DFT results

When Sr$_{2}$ZrPt$_{4}$Sn$_{3}$ intermetallic [P-4m2] is calculated with r²SCAN, the formation energy is -0.89 eV per atom.
When LaOH [F-43m] is calculated with r²SCAN, the formation energy is -2.45 eV per atom.
When EuGe2-type SrGe$_{2}$ is calculated with r²SCAN, the formation energy is -0.57 eV per atom.
We ran r²SCAN on the sodium cerium silver sulfide NaCe$_{2}$Ag$_{3}$S$_{6}$ [C2/m] and found that its formation energy is -1.22 eV per atom.
When Nb$_{3}$SiN [Cmcm] is calculated with r²SCAN, the formation energy is -0.93 eV per atom.
When NbTi$_{2}$Zr$_{2}$Ba$_{5}$N$_{10}$ [P4] is calculated with r2SCAN+rVV10, the formation energy is -1.52 eV per atom.
When InGa2As2Sb [P3m1] is calculated with SCAN, the formation energy is -0.21 eV per atom.
When RbAsH2 [Pmmn] is calculated with r²SCAN, the formation energy is -0.30 eV per atom.
When VW$_{2}$Co intermetallic [P4/mmm] is calculated with GGA-PBEsol, the formation energy is 0.09 eV per atom.
We ran GGA-PBEsol on Zr$_{3}$HfCN$_{3}$ [P3m1] and found that its formation energy is -1.60 eV per atom.
We ran r²SCAN on RhNiLaSbP [P4/nmm] and found that its formation energy is -1.02 eV per atom.
When Mg2Sc3TiC2Sn2 [Fmmm] is calculated with HSE, the formation energy is -0.60 eV per atom.
We ran HSE on the barium gallium oxide Ba$_{5}$Ga$_{6}$O$_{14}$ [Cmc2$_{1}$] and found that its formation energy is -2.36 eV per atom.
When the calcium selenide CaSe$_{2}$ [C2/c] is calculated with optB88-vdW, the formation energy is -1.43 eV per atom.
We ran r²SCAN on YMg$_{2}$Au intermetallic [F-43m] and found that its formation energy is -0.47 eV per atom.
When the scandium zirconium sulfide ScZrS [P4/nmm] is calculated with SevenNet-0 (machine-learned potential), the formation energy is -1.27 eV per atom.